| Compound | Symmetry | Functional | Remark | Mixing energy relative to SrSn₄Se₅ and SrSn₄S₅ in the Immm structure [meV/atom] |
|---|---|---|---|---|
| SrSn4Se3S2 | Immm | DFT (r2SCAN) | doubtful: the cell and its end members may not have kept one structure | -1.149 |